{"formula": "AgMn2S4", "sg": "P2/m", "xc": "DFT (r2SCAN)", "calculated energy gap E_g in the insulating spin channel [eV]": 0.96}
{"formula": "Ba3LaRh2O9", "sg": "P-3m1", "xc": "DFT (r2SCAN)", "calculated energy gap E_g in the insulating spin channel [eV]": 1.67}
{"formula": "CeNpSe2S", "sg": "Cmcm", "xc": "r²SCAN+rVV10", "calculated energy gap E_g in the insulating spin channel [eV]": 1.44}
{"formula": "Ca2PdScO6", "sg": "P21/c", "xc": "DFT (r2SCAN)", "calculated energy gap E_g in the insulating spin channel [eV]": 2.07}
{"formula": "Rb2MnU2Se6", "sg": "C2/m", "xc": "r²SCAN+rVV10", "calculated energy gap E_g in the insulating spin channel [eV]": 2.68}
{"formula": "Li4PtGaO6", "sg": "C2", "xc": "DFT (r2SCAN)", "calculated energy gap E_g in the insulating spin channel [eV]": 3.11}
{"formula": "KNiBr4", "sg": "P-1", "xc": "r²SCAN+U+rVV10", "calculated energy gap E_g in the insulating spin channel [eV]": 2.35}
{"formula": "CrSnO4", "sg": "Cmmm", "xc": "DFT (r2SCAN)", "calculated energy gap E_g in the insulating spin channel [eV]": 2.81}
{"formula": "ZnNi2SbO6", "sg": "R3", "xc": "r²SCAN+U", "calculated energy gap E_g in the insulating spin channel [eV]": 3.21}
{"formula": "CdNp2F11", "sg": "Ibam", "xc": "r²SCAN+U", "calculated energy gap E_g in the insulating spin channel [eV]": 4.69}